According to r²SCAN+rVV10, α-cristobalite-type silica (101) with a cadmium (0001) overlayer has an interfacial distance of 2.92 Å.